Crystal	Space group	Functional	Result	experiment
YRh2GeSi	P4/nmm, no. 129	r2SCAN meta-GGA	E above hull 51 meV/atom; cohesive energy 5.74 eV per atom; N(EF) 0.50 per eV per atom; unenhanced Sommerfeld coefficient γ 5.95 mJ/(mol K²); ρ_calc 7.77 g cm⁻³	-
Rh4Sn3Te	Pm, no. 6	r2SCAN meta-GGA	E above hull 0.0 meV/atom; cohesive energy 4.73 eV per atom; N(EF) 0.22 per eV per atom; unenhanced Sommerfeld coefficient γ 4.16 mJ/(mol K²); ρ_calc 9.96 g cm⁻³; formation enthalpy with spin-orbit coupling -0.492 eV per atom	-
Hf5Co2Pt	I4/mcm	r2SCAN meta-GGA	E above hull 91 meV/atom; cohesive energy 6.30 eV per atom; N(EF) 1.11 per eV per atom; unenhanced Sommerfeld coefficient γ 20.88 mJ/(mol K²); ρ_calc 13.91 g cm⁻³; formation enthalpy with spin-orbit coupling -0.446 eV per atom	-
Sc3Mg2Rh	Cmmm, no. 65	r2SCAN meta-GGA	E above hull 11 meV/atom; cohesive energy 3.87 eV per atom; N(EF) 0.61 per eV per atom; unenhanced Sommerfeld coefficient γ 8.58 mJ/(mol K²); ρ_calc 3.82 g cm⁻³	-
Hf2Ti3Si4	P21/c, no. 14	r2SCAN meta-GGA	E above hull 0.0 meV/atom; cohesive energy 5.96 eV per atom; N(EF) 0.53 per eV per atom; unenhanced Sommerfeld coefficient γ 11.25 mJ/(mol K²); ρ_calc 7.11 g cm⁻³; formation enthalpy with spin-orbit coupling -0.911 eV per atom	-
ScHf2Rh5	Pbam	r2SCAN meta-GGA	E above hull 18 meV/atom; cohesive energy 6.41 eV per atom; N(EF) 0.63 per eV per atom; unenhanced Sommerfeld coefficient γ 11.92 mJ/(mol K²); ρ_calc 11.97 g cm⁻³; formation enthalpy with spin-orbit coupling -0.919 eV per atom	-
Ca2IrGe2	C2/m, no. 12	r2SCAN meta-GGA	E above hull 0.0 meV/atom; cohesive energy 4.57 eV per atom; N(EF) 0.35 per eV per atom; unenhanced Sommerfeld coefficient γ 4.10 mJ/(mol K²); ρ_calc 6.47 g cm⁻³; formation enthalpy with spin-orbit coupling -0.750 eV per atom	-
CsCr(PO4)2	P-3	r²SCAN+U	E above hull 100 meV/atom; N(EF) 0.24 per eV per atom; unenhanced Sommerfeld coefficient γ 6.7 mJ/(mol K²); ρ_calc 3.42 g cm⁻³	-
Ti20Se19	P1	r2SCAN meta-GGA	E above hull 62 meV/atom; cohesive energy 4.83 eV per atom; N(EF) 0.30 per eV per atom; unenhanced Sommerfeld coefficient γ 28.1 mJ/(mol K²); ρ_calc 5.85 g cm⁻³	-
V2MnSi	Ama2, no. 40	r2SCAN meta-GGA	E above hull 5 meV/atom; cohesive energy 4.78 eV per atom; N(EF) 0.50 per eV per atom; unenhanced Sommerfeld coefficient γ 4.68 mJ/(mol K²); ρ_calc 6.34 g cm⁻³	-
NbCrGe	P-62m	r2SCAN meta-GGA	E above hull 3 meV/atom; cohesive energy 4.90 eV per atom; N(EF) 0.76 per eV per atom; unenhanced Sommerfeld coefficient γ 5.37 mJ/(mol K²); ρ_calc 7.75 g cm⁻³	-
Ca2LaTi2O7	I4/mmm, no. 139	r²SCAN+U	E above hull 52 meV/atom; N(EF) 0.08 per eV per atom; unenhanced Sommerfeld coefficient γ 2.3 mJ/(mol K²); ρ_calc 4.75 g cm⁻³	-
YPd15Sb4	P4/mmm, no. 123	r2SCAN meta-GGA	E above hull 54 meV/atom; cohesive energy 4.25 eV per atom; N(EF) 0.51 per eV per atom; unenhanced Sommerfeld coefficient γ 24.0 mJ/(mol K²); ρ_calc 10.98 g cm⁻³; formation enthalpy with spin-orbit coupling -0.457 eV per atom	-
Ni6RhPd	P4/mmm, no. 123	r2SCAN meta-GGA	E above hull 22 meV/atom; cohesive energy 4.67 eV per atom; N(EF) 1.07 per eV per atom; unenhanced Sommerfeld coefficient γ 20.08 mJ/(mol K²); ρ_calc 10 g cm⁻³	-
Cu2FeSn3S8	R-3m, no. 166	r2SCAN meta-GGA	E above hull 6 meV/atom; cohesive energy 3.76 eV per atom; N(EF) 0.04 per eV per atom; unenhanced Sommerfeld coefficient γ 1.3 mJ/(mol K²); ρ_calc 4.72 g cm⁻³; formation enthalpy with spin-orbit coupling -0.481 eV per atom	Cu2FeSn3S8 (rhodostannite, tetragonal, I41/a): density 4.79 g/cm³ (calculated from lattice parameters, X-ray)
Ag6InSb	Pmm2, no. 25	r2SCAN meta-GGA	E above hull 59 meV/atom; cohesive energy 2.77 eV per atom; N(EF) 0.27 per eV per atom; unenhanced Sommerfeld coefficient γ 5.04 mJ/(mol K²); ρ_calc 9.71 g cm⁻³; formation enthalpy with spin-orbit coupling -0.003 eV per atom	-
Zr2MnRu	Fm-3m, no. 225	r2SCAN meta-GGA	E above hull 127 meV/atom; cohesive energy 5.52 eV per atom; N(EF) 0.94 per eV per atom; unenhanced Sommerfeld coefficient γ 8.92 mJ/(mol K²); ρ_calc 7.89 g cm⁻³	-
Ca2Cu5Zn4	Fmmm, no. 69	r2SCAN meta-GGA	E above hull 48 meV/atom; cohesive energy 2.85 eV per atom; N(EF) 0.41 per eV per atom; unenhanced Sommerfeld coefficient γ 10.7 mJ/(mol K²); ρ_calc 5.97 g cm⁻³	-
K3Ce3MgS8	R-3m	r²SCAN+rVV10	E above hull 61 meV/atom; cohesive energy 4.71 eV per atom; N(EF) 0.91 per eV per atom; unenhanced Sommerfeld coefficient γ 32.1 mJ/(mol K²); ρ_calc 3.28 g cm⁻³	-
SrCuZnSi2	I-4m2, no. 119	r2SCAN meta-GGA	E above hull 0.0 meV/atom; cohesive energy 3.68 eV per atom; N(EF) 0.24 per eV per atom; unenhanced Sommerfeld coefficient γ 2.80 mJ/(mol K²); ρ_calc 5.04 g cm⁻³	-
Sr6AgSi2	Immm, no. 71	r2SCAN meta-GGA	E above hull 89 meV/atom; cohesive energy 2.84 eV per atom; N(EF) 0.36 per eV per atom; unenhanced Sommerfeld coefficient γ 7.56 mJ/(mol K²); ρ_calc 3.52 g cm⁻³	-
Mg5Ni6Sn	Cmmm, no. 65	r2SCAN meta-GGA	E above hull 54 meV/atom; cohesive energy 3.45 eV per atom; N(EF) 0.57 per eV per atom; unenhanced Sommerfeld coefficient γ 16.2 mJ/(mol K²); ρ_calc 5.87 g cm⁻³; formation enthalpy with spin-orbit coupling -0.139 eV per atom	-
NiAl	C2/m	r2SCAN meta-GGA	E above hull 86 meV/atom; cohesive energy 4.71 eV per atom; N(EF) 0.36 per eV per atom; unenhanced Sommerfeld coefficient γ 1.70 mJ/(mol K²); ρ_calc 5.96 g cm⁻³	NiAl (B2, Pm-3m): density 5.9 g/cm³
CuSnSb2	I-42d, no. 122	r²SCAN+rVV10	E above hull 91 meV/atom; cohesive energy 3.21 eV per atom; N(EF) 0.53 per eV per atom; unenhanced Sommerfeld coefficient γ 4.96 mJ/(mol K²); ρ_calc 6.08 g cm⁻³; formation enthalpy with spin-orbit coupling 0.081 eV per atom	-
Sc2CuAl9	P4/mmm, no. 123	r2SCAN meta-GGA	E above hull 73 meV/atom; cohesive energy 3.99 eV per atom; N(EF) 0.33 per eV per atom; unenhanced Sommerfeld coefficient γ 9.2 mJ/(mol K²); ρ_calc 3.36 g cm⁻³	-
CsNi(CO3)2	C2/c, no. 15	r²SCAN+U	E above hull 105 meV/atom; N(EF) 0.33 per eV per atom; unenhanced Sommerfeld coefficient γ 7.9 mJ/(mol K²); ρ_calc 3.81 g cm⁻³	-
ScAlB3	Cmcm, no. 63	r2SCAN meta-GGA	E above hull 30 meV/atom; cohesive energy 5.83 eV per atom; N(EF) 0.21 per eV per atom; unenhanced Sommerfeld coefficient γ 2.45 mJ/(mol K²); ρ_calc 3.50 g cm⁻³	-
Sr2N	R-3m, no. 166	r²SCAN+rVV10	E above hull 0.0 meV/atom; cohesive energy 3.62 eV per atom; N(EF) 0.29 per eV per atom; unenhanced Sommerfeld coefficient γ 2.07 mJ/(mol K²); ρ_calc 3.57 g cm⁻³	density 3.547 g/cm³ (X-ray)
SrMgIn3	I-4m2, no. 119	r2SCAN meta-GGA	E above hull 0.0 meV/atom; cohesive energy 2.58 eV per atom; N(EF) 0.23 per eV per atom; unenhanced Sommerfeld coefficient γ 2.75 mJ/(mol K²); ρ_calc 5.43 g cm⁻³	-
Hf2ZnIn	P4/mmm, no. 123	r2SCAN meta-GGA	E above hull 51 meV/atom; cohesive energy 4.36 eV per atom; N(EF) 0.79 per eV per atom; unenhanced Sommerfeld coefficient γ 7.44 mJ/(mol K²); ρ_calc 11.43 g cm⁻³; formation enthalpy with spin-orbit coupling -0.215 eV per atom	-
Ti4N3	Cmmm, no. 65	r2SCAN meta-GGA	E above hull 14 meV/atom; cohesive energy 6.48 eV per atom; N(EF) 0.52 per eV per atom; unenhanced Sommerfeld coefficient γ 8.61 mJ/(mol K²); ρ_calc 5.17 g cm⁻³	-
NbNi9In2	P4/mmm, no. 123	r2SCAN meta-GGA	E above hull 19 meV/atom; cohesive energy 4.57 eV per atom; N(EF) 0.54 per eV per atom; unenhanced Sommerfeld coefficient γ 15.4 mJ/(mol K²); ρ_calc 9.50 g cm⁻³	-